1. ordered Ba$_{0.8}$Sr$_{0.2}$Cl$_{2}$ (I4/m): r2SCAN+rVV10 first-neighbor distance r(Sr–Cl) 3.05 Å, first-neighbor distance r(Ba–Cl) 3.14 Å
2. HfNiCu$_{4}$ intermetallic (F$\bar{4}$3m): DFT-r2SCAN shortest Cu–Cu bond length 2.37 Å, first-neighbor distance r(Ni–Cu) 2.79 Å, first-neighbor distance r(Hf–Cu) 2.80 Å
3. Hf$_{6}$RuIr$_{5}$ intermetallic (P2/m): DFT-r2SCAN first-neighbor distance r(Hf–Ir) 2.73 Å, first-neighbor distance r(Hf–Ru) 2.83 Å
4. titanium copper nitride Ti$_{3}$CuN (Pm$\bar{3}$m): DFT-r2SCAN first-neighbor distance r(Ti–N) 2.03 Å, first-neighbor distance r(Ti–Cu) 2.87 Å
5. Y$_{2}$PtZn intermetallic (P2$_{1}$/m): DFT-r2SCAN first-neighbor distance r(Pt–Zn) 2.80 Å, first-neighbor distance r(Y–Pt) 2.90 Å
6. strontium iridium palladium nitride Sr$_{2}$IrPdN (P4/mmm): DFT-r2SCAN first-neighbor distance r(Ir–N) 1.86 Å, first-neighbor distance r(Sr–N) 2.70 Å, first-neighbor distance r(Sr–Pd) 3.28 Å
7. potassium bismuth plutonium sulfide K$_{3}$Bi$_{2}$PuS$_{6}$ (C2/m): r2SCAN+rVV10 first-neighbor distance r(Pu–S) 2.81 Å, first-neighbor distance r(Bi–S) 2.84 Å, first-neighbor distance r(K–S) 3.17 Å
8. Ca$_{2}$YMg$_{2}$ intermetallic (Cmmm): DFT-r2SCAN first-neighbor distance r(Y–Mg) 3.29 Å, first-neighbor distance r(Ca–Mg) 3.42 Å
9. copper palladium oxide Cu$_{2}$PdO$_{4}$ (P$\bar{1}$): DFT-r2SCAN first-neighbor distance r(Cu–O) 1.90 Å, first-neighbor distance r(Pd–O) 2.02 Å
10. sodium nickel manganese oxide Na$_{2}$Ni$_{2}$MnO$_{6}$ (C2/m): r2SCAN+U first-neighbor distance r(Ni–O) 1.88 Å, first-neighbor distance r(Mn–O) 1.90 Å, first-neighbor distance r(Na–O) 2.32 Å
11. CoPt2Cu (Pmmm): DFT-r2SCAN first-neighbor distance r(Co–Pt) 2.64 Å, first-neighbor distance r(Pt–Cu) 2.65 Å
12. Ba$_{4}$Pt$_{3}$Zn intermetallic (Pmm2): DFT-r2SCAN first-neighbor distance r(Pt–Zn) 2.60 Å, shortest Pt–Pt bond length 2.98 Å, first-neighbor distance r(Ba–Pt) 3.22 Å
13. barium neptunium tantalum oxide BaNpTaO$_{6}$ (P$\bar{3}$1c): DFT-r2SCAN first-neighbor distance r(Ta–O) 2.00 Å, first-neighbor distance r(Np–O) 2.14 Å, first-neighbor distance r(Ba–O) 2.73 Å
14. NaYGe$_{2}$O$_{6}$ (C2/c): DFT-r2SCAN first-neighbor distance r(Ge–O) 1.71 Å, first-neighbor distance r(Y–O) 2.16 Å, first-neighbor distance r(Na–O) 2.43 Å
15. LaCo4 (I4/mmm): DFT-r2SCAN shortest Co–Co bond length 2.34 Å, first-neighbor distance r(La–Co) 3.13 Å
16. rhodium zinc antimonide Rh$_{3}$Zn$_{2}$Sb (P$\bar{3}$m1): DFT-r2SCAN first-neighbor distance r(Rh–Zn) 2.57 Å, first-neighbor distance r(Rh–Sb) 2.65 Å